Q: What does HSE06+BSE give for LiBaSeF (space group P4/nmm)?
A: The n(589 nm) with excitonic effects is 2.243.

Measurements on GaN (P63mc) find a refractive index of 2.4 (wurtzite, at 555 nm, 300 K).
Task: estimate the HSE06+BSE result for wurtzite GaN (space group P6_3mc).
Answer: n(589 nm) with excitonic effects 2.438